## PrBa₂SbO₆ [R3̄, No. 148], at 300 K
r2SCAN results
κ_lat (a axis): 1.3 W/(m·K)
κ_ph ∥ b: 1.3 W/(m·K)
κ_ph ∥ c: 1.3 W/(m·K)

## β-zirconium nitride bromide, at 600 K
r2SCAN+rVV10 results
phonon thermal conductivity (κ_ph): 6.3 W/(m·K)
κ_lat without phonon-isotope scattering: 6.4 W/(m·K)
lattice thermal conductivity at a crystallite size of 100 nm: 4.8 W/(m·K)
lattice component of thermal diffusivity: 3.0 mm²/s
C_V: 2.09 MJ/(m³ K)
mode-heat-capacity-weighted average anharmonic linewidth as a percentage of frequency: 2.3

## La₂SiO₄Se [Pbcm, No. 57], at 600 K
r2SCAN results
phonon thermal conductivity (κ_ph): 1.3 W/(m·K)
κ_lat without phonon-isotope scattering: 1.3 W/(m·K)
lattice thermal conductivity at a crystallite size of 100 nm: 1.2 W/(m·K)
lattice component of thermal diffusivity: 0.55 mm²/s
C_V: 2.34 MJ/(m³ K)
mode-heat-capacity-weighted average anharmonic linewidth as a percentage of frequency: 3.8

## Ca4YO(BO3)3 [Cm], at 300 K
r2SCAN results
κ_ph ∥ b: 1.5 W/(m·K)
experiment: thermal conductivity 2.6 W/(m K) (single crystal, along X, 293 K, along dielectric axis X)

## Gd2Si2O7 [Pnma], at 600 K
r2SCAN results
phonon thermal conductivity (κ_ph): 2.5 W/(m·K)
κ_lat without phonon-isotope scattering: 2.6 W/(m·K)
lattice thermal conductivity at a crystallite size of 100 nm: 2.0 W/(m·K)
lattice component of thermal diffusivity: 0.92 mm²/s
C_V: 2.77 MJ/(m³ K)
mode-heat-capacity-weighted average anharmonic linewidth as a percentage of frequency: 3.8

## GaGeSe3 [P-31m], at 300 K
r2SCAN+rVV10 results
phonon thermal conductivity (κ_ph): 2.3 W/(m·K)
κ_lat without phonon-isotope scattering: 2.3 W/(m·K)
lattice thermal conductivity at a crystallite size of 100 nm: 1.7 W/(m·K)
lattice component of thermal diffusivity: 1.4 mm²/s
C_V: 1.65 MJ/(m³ K)
mode-heat-capacity-weighted average anharmonic linewidth as a percentage of frequency: 3.6

## GaF₃ (gallium fluoride) [Cmcm, No. 63], at 600 K
r2SCAN results
phonon thermal conductivity (κ_ph): 3.0 W/(m·K)
κ_lat without phonon-isotope scattering: 3.0 W/(m·K)
lattice thermal conductivity at a crystallite size of 100 nm: 2.7 W/(m·K)
lattice component of thermal diffusivity: 1.0 mm²/s
C_V: 2.90 MJ/(m³ K)
mode-heat-capacity-weighted average anharmonic linewidth as a percentage of frequency: 5.1

## K2HgSnSe4 [I-42m], at 300 K
r2SCAN+rVV10 results
κ_lat (a axis): 0.57 W/(m·K)
κ_ph ∥ b: 0.57 W/(m·K)
κ_ph ∥ c: 1.2 W/(m·K)

## LaSeF [Pnma], at 300 K
r2SCAN+rVV10 results
κ_lat (a axis): 2.2 W/(m·K)
κ_ph ∥ b: 5.4 W/(m·K)
κ_ph ∥ c: 2.6 W/(m·K)

## Er₂O₂CN₂ [P3̄m1, No. 164], at 300 K
r2SCAN results
κ_lat (a axis): 10 W/(m·K)
κ_ph ∥ b: 10 W/(m·K)
κ_ph ∥ c: 5.3 W/(m·K)

## Cd₄MgSe₅ [I4̄, No. 82], at 300 K
r2SCAN+rVV10 results
phonon thermal conductivity (κ_ph): 4.3 W/(m·K)
κ_lat without phonon-isotope scattering: 4.3 W/(m·K)
lattice thermal conductivity at a crystallite size of 100 nm: 1.8 W/(m·K)
lattice component of thermal diffusivity: 3.0 mm²/s
C_V: 1.42 MJ/(m³ K)
mode-heat-capacity-weighted average anharmonic linewidth as a percentage of frequency: 2.1

## LaKSiSe₄ [P2₁, No. 4], at 300 K
r2SCAN+rVV10 results
κ_lat (a axis): 0.73 W/(m·K)
κ_ph ∥ b: 0.75 W/(m·K)
κ_ph ∥ c: 0.45 W/(m·K)